Simulation summary

When delta-HAlO2 [Pmn21] (biaxial ε∥ = +1.5%, (001) plane) is calculated with DFT-PBEsol, the longest distance from Al to its first shell of neighbours is 2.006 Å and the strain normal to the (001) plane is -0.592 %.